First-principles data

crystal & space group & system & theory & remark & energy of formation [eV] \\
\hline
NaMgBO$_{3}$ & C2/c & neutral B vacancy defect (Vac$_{B}$), 36-atom cell, from the pure elements & r2SCAN meta-GGA & - & 10.56 \\
strontium hafnate & Pnma & neutral H interstitial (H$_{i}$), 40-atom cell, from the pure elements & DFT (PBEsol) & - & 2.76 \\
CoNiAl$_{2}$ & P2$_{1}$ & neutral Ni-on-Co antisite defect (Ni$_{Co}$), 32-atom cell, from the pure elements & r2SCAN meta-GGA & - & -0.64 \\
LaYCu$_{2}$Sb$_{4}$ & P4mm & neutral La vacancy defect (Vac$_{La}$), 32-atom cell, from the pure elements & DFT (PBE) & doubtful: it includes the strain energy of another functional's geometry & 3.62 \\
CuAu-I ordered InGaAs2 & P-4m2 & neutral In vacancy, 32-atom cell, from the pure elements & MACE-MPA-0 (machine-learned potential) & - & 1.82 \\
NiFe & Fmmm & neutral Ni vacancy (next to 7 Fe and 5 Ni), 32-atom cell, Ni-rich & PET-OMat-S (machine-learned potential) & - & 1.70 \\
β-Ge3N4 & P63/m & neutral Ge interstitial, 42-atom cell, N-rich & DFT (PBE) & doubtful: it includes the strain energy of another functional's geometry & 4.80 \\
LaB4C2 & Amm2 & neutral C vacancy, 28-atom cell, from the pure elements & r2SCAN meta-GGA & doubtful: it includes the strain energy of another functional's geometry & -0.15 \\